PtB (I4/mmm) by r2SCAN meta-GGA -> orbital-resolved DOS at E_F for Pt 5d (eV⁻¹ per Pt atom) 0.060, orbital-resolved DOS at E_F for B 2p (eV⁻¹ per B atom) 0.095
Co1 Hf2 Ni6 (C2/m) by r2SCAN meta-GGA -> orbital-resolved DOS at E_F for Hf 5d (eV⁻¹ per Hf atom) 0.59, orbital-resolved DOS at E_F for Co 3d (eV⁻¹ per Co atom) 1.11, orbital-resolved DOS at E_F for Ni 3d (eV⁻¹ per Ni atom) 0.64
LaIn2Ga (P4/mmm) by r2SCAN meta-GGA -> orbital-resolved DOS at E_F for La 5d (eV⁻¹ per La atom) 0.64, orbital-resolved DOS at E_F for La 4f (eV⁻¹ per La atom) 0.14, orbital-resolved DOS at E_F for In 5s (eV⁻¹ per In atom) 0.087, orbital-resolved DOS at E_F for In 5p (eV⁻¹ per In atom) 0.32, orbital-resolved DOS at E_F for Ga 4s (eV⁻¹ per Ga atom) 0.10, orbital-resolved DOS at E_F for Ga 4p (eV⁻¹ per Ga atom) 0.37
In3 Se1 Te2 (I4/mmm) by r²SCAN+rVV10 -> orbital-resolved DOS at E_F for In 5s (eV⁻¹ per In atom) 0.35, orbital-resolved DOS at E_F for In 5p (eV⁻¹ per In atom) 0.17, orbital-resolved DOS at E_F for Te 5s (eV⁻¹ per Te atom) 0.024, orbital-resolved DOS at E_F for Te 5p (eV⁻¹ per Te atom) 0.36, orbital-resolved DOS at E_F for Se 4p (eV⁻¹ per Se atom) 0.37
Cr2 Fe3 O24 P6 Sn1 (P1) by r²SCAN+U -> orbital-resolved DOS at E_F for Fe 3d (eV⁻¹ per Fe atom) 0.13, orbital-resolved DOS at E_F for Cr 3d (eV⁻¹ per Cr atom) 2.80, orbital-resolved DOS at E_F for Sn 5s (eV⁻¹ per Sn atom) 0.005, orbital-resolved DOS at E_F for Sn 5p (eV⁻¹ per Sn atom) 0.003, orbital-resolved DOS at E_F for P 3p (eV⁻¹ per P atom) 0.015, orbital-resolved DOS at E_F for O 2p (eV⁻¹ per O atom) 0.052
La2IrTe (R-3m) by r²SCAN+rVV10 -> orbital-resolved DOS at E_F for La 5d (eV⁻¹ per La atom) 0.80, orbital-resolved DOS at E_F for La 4f (eV⁻¹ per La atom) 0.072, orbital-resolved DOS at E_F for Ir 5d (eV⁻¹ per Ir atom) 0.082, orbital-resolved DOS at E_F for Te 5s (eV⁻¹ per Te atom) 0.014, orbital-resolved DOS at E_F for Te 5p (eV⁻¹ per Te atom) 0.16
Ag1 Ba1 S6 Sn2 (C2/c) by r²SCAN+rVV10 -> orbital-resolved DOS at E_F for Ag 4d (eV⁻¹ per Ag atom) 0.63, orbital-resolved DOS at E_F for Ba 5d (eV⁻¹ per Ba atom) 0.039, orbital-resolved DOS at E_F for Sn 5s (eV⁻¹ per Sn atom) 0.008, orbital-resolved DOS at E_F for Sn 5p (eV⁻¹ per Sn atom) 0.023, orbital-resolved DOS at E_F for S 3p (eV⁻¹ per S atom) 0.39
In3 La3 Mg1 (C2/m) by r2SCAN meta-GGA -> orbital-resolved DOS at E_F for La 5d (eV⁻¹ per La atom) 0.90, orbital-resolved DOS at E_F for La 4f (eV⁻¹ per La atom) 0.065, orbital-resolved DOS at E_F for In 5s (eV⁻¹ per In atom) 0.014, orbital-resolved DOS at E_F for In 5p (eV⁻¹ per In atom) 0.40
CaAu2Ga (R-3m) by r2SCAN meta-GGA -> orbital-resolved DOS at E_F for Ca 3d (eV⁻¹ per Ca atom) 0.26, orbital-resolved DOS at E_F for Au 5d (eV⁻¹ per Au atom) 0.077, orbital-resolved DOS at E_F for Ga 4s (eV⁻¹ per Ga atom) 0.071, orbital-resolved DOS at E_F for Ga 4p (eV⁻¹ per Ga atom) 0.66
Ba3PdIn3Sn2 (P-62m) by r2SCAN meta-GGA -> orbital-resolved DOS at E_F for Ba 5d (eV⁻¹ per Ba atom) 0.49, orbital-resolved DOS at E_F for Pd 4d (eV⁻¹ per Pd atom) 0.24, orbital-resolved DOS at E_F for In 5s (eV⁻¹ per In atom) 0.11, orbital-resolved DOS at E_F for In 5p (eV⁻¹ per In atom) 0.58, orbital-resolved DOS at E_F for Sn 5s (eV⁻¹ per Sn atom) 0.024, orbital-resolved DOS at E_F for Sn 5p (eV⁻¹ per Sn atom) 0.49
Mg5 Pt4 Zn4 (I4/m) by r2SCAN meta-GGA -> orbital-resolved DOS at E_F for Pt 5d (eV⁻¹ per Pt atom) 0.12, orbital-resolved DOS at E_F for Zn 3d (eV⁻¹ per Zn atom) 0.007
Fe1 P2 Zr6 (P-62m) by r2SCAN meta-GGA -> orbital-resolved DOS at E_F for Zr 4d (eV⁻¹ per Zr atom) 0.74, orbital-resolved DOS at E_F for Fe 3d (eV⁻¹ per Fe atom) 0.77, orbital-resolved DOS at E_F for P 3p (eV⁻¹ per P atom) 0.076
Nd3 Tl1 (Pm-3m) by r2SCAN meta-GGA -> orbital-resolved DOS at E_F for Nd 5d (eV⁻¹ per Nd atom) 1.04, orbital-resolved DOS at E_F for Tl 6s (eV⁻¹ per Tl atom) 0.005, orbital-resolved DOS at E_F for Tl 6p (eV⁻¹ per Tl atom) 0.31